{"formula": "titanium digermanide (111) on a cubic hafnium oxide (110) substrate", "xc": "r²SCAN+rVV10", "closest atomic contact across the interface [Å]": 1.98, "dipole potential step across the interface [eV]": 1.54}
{"formula": "Sr2In2O5(100) on an indium phosphide (100) substrate", "xc": "r²SCAN+rVV10", "closest atomic contact across the interface [Å]": 2.02}
{"formula": "iron(100) on a rubidium manganese fluoride (100) substrate", "xc": "r²SCAN+rVV10", "closest atomic contact across the interface [Å]": 2.11, "dipole potential step across the interface [eV]": 0.389}
{"formula": "F-43m InP(100) on I-42d MgSiAs2(001), fit 2", "xc": "r²SCAN+rVV10", "minimum atom–atom separation across the interface [Å]": 2.27}
{"formula": "P63/mmc PtSn(10-11) on R-3m RbLuS2(0001)", "xc": "r²SCAN+rVV10", "closest atomic contact across the interface [Å]": 3.48, "dipole potential step across the interface [eV]": 3.20}
{"formula": "Co2FeAl(111) on a thallium indium disulfide (0001) substrate", "xc": "r²SCAN+rVV10", "closest atomic contact across the interface [Å]": 2.36, "dipole potential step across the interface [eV]": 0.831}
{"formula": "scandium digermanide (010) on a calcium hydride (011) substrate", "xc": "r²SCAN+rVV10", "closest atomic contact across the interface [Å]": 1.96, "dipole potential step across the interface [eV]": 0.79}
{"formula": "TmMg(110) on an AlGaN2(100) [wurtzite (11-20)] substrate, lattice match 3", "xc": "r²SCAN+rVV10", "closest atomic contact across the interface [Å]": 2.17, "dipole potential step across the interface [eV]": -0.421}
{"formula": "SrSn2As2(0001) on a tetragonal germanium dioxide (100) substrate", "xc": "r²SCAN+rVV10", "closest atomic contact across the interface [Å]": 2.99, "dipole potential step across the interface [eV]": -1.74}
{"formula": "antimony(0001) on an antimony trisulfide (100) substrate", "xc": "r²SCAN+rVV10", "closest atomic contact across the interface [Å]": 3.42, "dipole potential step across the interface [eV]": -0.00374}
{"formula": "aluminum(111) on an arsenic triselenide (010) substrate", "xc": "r²SCAN+rVV10", "closest atomic contact across the interface [Å]": 2.54, "dipole potential step across the interface [eV]": -0.43}
{"formula": "aluminum diboride (0001) on an aluminum phosphide (110) substrate", "xc": "r²SCAN+rVV10", "closest atomic contact across the interface [Å]": 2.00, "dipole potential step across the interface [eV]": 1.37}
{"formula": "zinc chromite (100) on a beryllium oxide (10-10) substrate", "xc": "r²SCAN+rVV10", "closest atomic contact across the interface [Å]": 1.61}
{"formula": "dititanium nitride (210) on a MgAs4(100) substrate", "xc": "r²SCAN+rVV10", "closest atomic contact across the interface [Å]": 2.44, "dipole potential step across the interface [eV]": -0.0973}
{"formula": "Fm-3m Cu(110) on P-3m1 MgCl2(0001)", "xc": "r²SCAN+rVV10", "closest atomic contact across the interface [Å]": 2.82, "dipole potential step across the interface [eV]": 0.942}
{"formula": "nickel ditelluride (0001) on a magnesium bromide (0001) substrate", "xc": "r²SCAN+rVV10", "closest atomic contact across the interface [Å]": 4.03, "dipole potential step across the interface [eV]": 0.22}